Calculated properties

formula, symmetry, theory, remark, electron self-trapping energy [eV]
AgCu2Ga3O6, P-3m1, r²SCAN, no self-trapped carrier was found, 0.00